Simulation summary

## Nb2AuSn in P4/mmm
DFT-r2SCAN results
cell volume per atom: 18.4 Å^3/atom